First-principles data

1. Mg2OF2 in R-3m, rhombohedral: diffusion Monte Carlo on cohesion (with LDA's fixed nodes, against r²SCAN+rVV10) change in cohesive energy on going from DFT to diffusion QMC -0.14 eV per atom